According to GGA-PBEsol, SrNbO3 in Pnma has a unit cell volume of 257.6 Å³ and a number of formula units Z of 4. According to PET-OMAD-S (machine-learned potential), Cu2InGa5P4S4 in I-42m has a unit cell volume (32 atoms) of 633.2 Å³ and a volume per atom of 19.79 Å³. At the r2SCAN meta-GGA level, Pr3Cu4Si4 in Immm shows a unit cell volume (Z = 2) of 405.7 Å³. According to r2SCAN meta-GGA, Co2MnNi in No. 119 (remark: doubtful) has a unit cell volume of 92.01 Å³ and a number of atoms in the cell of 8. According to SevenNet-l3i5 (machine-learned potential), Fe3In in No. 225 has a unit cell volume (16 atoms) of 223.3 Å³. According to r2SCAN meta-GGA, BaCuLaSe3 in No. 62 has a unit cell volume of 640.6 Å³ and a number of atoms in the cell of 24. According to r2SCAN meta-GGA, CsCrTe2 in R3m has a unit cell volume (hexagonal axes, Z = 3) of 395.8 Å³. According to SevenNet-0 (machine-learned potential), AlCoRh in No. 156 has a unit cell volume of 40.51 Å³ and a number of formula units Z of 1. According to PET-OMat-S (machine-learned potential), CNNbV in No. 156 has a unit cell volume (Z = 1) of 40.04 Å³. At the GGA-PBEsol level, La2NaS6Ta in No. 14 shows a unit cell volume of 443.6 Å³ and a number of atoms in the cell of 20. At the PBE+D3 level, HfMo2 in Fd-3m shows a unit cell volume of 422.9 Å³ and a number of formula units Z of 8. According to r2SCAN meta-GGA, N3NbTa2 in No. 174 has a unit cell volume of 68.66 Å³, a number of formula units Z of 1 and a volume per atom of 11.44 Å³.